K on Ba's site in Ba4TiSb4 [P42/nmc] was studied in r2SCAN+rVV10 with HSE06 band edges, where its acceptor ionization energy (0/−) equals 0.12 eV and its E_CBM - E(0/−) equals 0.97 eV. Zr vacancy in Sr2Zr7O16 [R-3] (site 18f at 0.0 0.37 0.89) was studied in r2SCAN with HSE06 band edges, where its E(+/0) - E_VBM equals 1.49 eV, its donor ionization energy (+/0) equals 4.18 eV, its acceptor ionization energy (0/−) equals 1.76 eV and its E_CBM - E(0/−) equals 3.91 eV. In_i in ordered In0.75Al0.25P [P-43m] was studied in HSE (remark: further charges may be stable), where its E(+/0) - E_VBM equals 1.99 eV, its donor ionization energy (+/0) equals 0.02 eV, its acceptor ionization energy (0/−) equals 2.00 eV and its E_CBM - E(0/−) equals 0.01 eV. The Ti_Hf-F_O associate in hafnon (hafnium orthosilicate) was studied in HSE, where its E(+/0) - E_VBM equals 3.25 eV, its donor ionization energy (+/0) equals 3.99 eV, its acceptor ionization energy (0/−) equals 5.83 eV, its E_CBM - E(0/−) equals 1.41 eV, its E(−/3−) - E_VBM equals 6.63 eV and its E_CBM - E(−/3−) equals 0.61 eV. Within DD-RSH-CAM, interstitial H in SrTiN2 [P4/nmm] (remark: further charges may be stable) is found to have an E(+/−) - E_VBM of 2.28 eV and an E_CBM - E(+/−) of 0.06 eV. Within r2SCAN+rVV10 with HSE06 band edges, Zn_Te in Zn2MgTe3 [Cc] (4a (0.37, 0.24, 0.63)) is found to have an E(−/2−) - E_VBM of 2.05 eV and an E_CBM - E(−/2−) of 0.54 eV. Within r²SCAN, C on O's site next to Ca on Zr's site in monoclinic ZrO2 [P21/c] (remark: the host may rearrange around C_O–Ca_Zr(+1)) is found to have an E(+/−) - E_VBM of 2.69 eV. La_Ca in CaB2C2 [I4/mcm] was studied in r2SCAN with HSE06 band edges, where its E(+/0) - E_VBM equals 0.97 eV and its donor ionization energy (+/0) equals 0.03 eV. Within HSE, K on Ba's site in BaCa5Te6 [C2/m] is found to have an acceptor ionization energy (0/−) of 0.05 eV and an E_CBM - E(0/−) of 2.21 eV. The O_i-Ge_La associate in hexagonal lanthana was studied in HSE (remark: the host may rearrange around Ge_La–O_i(-3)), where its E(−/3−) - E_VBM equals 3.69 eV and its E_CBM - E(−/3−) equals 1.62 eV. Within r²SCAN, the P_In-O_P associate in indium(III) phosphide (InP) is found to have an E(3+/+) - E_VBM of -0.15 eV. Zr_Hf in m-hafnia was studied in HSE, where its acceptor ionization energy (0/−) equals 5.58 eV and its E_CBM - E(0/−) equals 0.11 eV.